With PBE+D3(BJ), we obtain for B1 zinc sulfide an energy relative to the zinc blende structure of 248.7 meV/atom.
With PBE+rVV10L, we obtain for boron nitride (Fmm2) an energy relative to the zinc blende structure of -14.40 meV/atom.